HSE predicts that AsCuO₄ in C2/c has a computed minimum direct band gap of 2.69 eV and a computed band gap including spin-orbit coupling of 2.69 eV.
HSE gives Na₂O₄ScY in P2/m a computed minimum direct band gap of 5.87 eV and a computed band gap including spin-orbit coupling of 5.81 eV.
HSE predicts that Na₃PuSc₂Te₆ in C2/m has a computed minimum direct band gap of 1.56 eV.
HSE predicts that C₁₈H₁₁BrCl₂N₂O in P-1 has a computed minimum direct band gap of 3.34 eV and a computed band gap including spin-orbit coupling of 3.26 eV.
HSE gives K2MgCoF6 in P4/mmm a computed minimum direct band gap of 5.11 eV.
HSE predicts that GeSSe₂Tl₂ in C2/m has a computed minimum direct band gap of 2.14 eV, a computed band gap including spin-orbit coupling of 1.69 eV and a computed min. direct gap (incl. SOC) of 2.02 eV.
r²SCAN predicts that defect chalcopyrite Ga₂S₄Zn in I-4 has a computed minimum direct band gap of 2.93 eV.
HSE predicts that BaO₆SnTe in P-31c has a computed minimum direct band gap of 4.66 eV, a computed band gap including spin-orbit coupling of 4.63 eV and a computed min. direct gap (incl. SOC) of 4.64 eV.
r²SCAN predicts that O₉RuSe₃ in Cc has a computed minimum direct band gap of 0.80 eV.
r²SCAN predicts that YScO2(O2) in Cm has a computed minimum direct band gap of 4.15 eV.
HSE gives W2MoTe2Se4 in P3m1 a computed minimum direct band gap of 1.25 eV, a computed band gap including spin-orbit coupling of 1.06 eV and a computed min. direct gap (incl. SOC) of 1.06 eV.
HSE gives Ba₂O₆PbTi in Pmc2₁ a computed minimum direct band gap of 1.84 eV.
HSE predicts that CsBeBr3 in C2/m has a computed minimum direct band gap of 6.19 eV and a computed band gap including spin-orbit coupling of 6.09 eV.
Experimentally, AlH4Li (phase not stated) has a density of 0.917 g/cm³ (298 K, monoclinic). r2SCAN0 predicts that AlH₄Li in P2₁/c has a computed minimum direct band gap of 6.63 eV, a mass per unit volume of 1.26 g cm⁻³ and a formation energy with respect to competing phases of -8 meV per atom.
HSE predicts that ORb₆Te₂ in P-3m1 has a computed minimum direct band gap of 2.53 eV, a computed band gap including spin-orbit coupling of 2.36 eV and a computed min. direct gap (incl. SOC) of 2.36 eV.
HSE predicts that Cu₃Nb₂O₁₂Ti₂ in C2/m has a computed minimum direct band gap of 3.16 eV.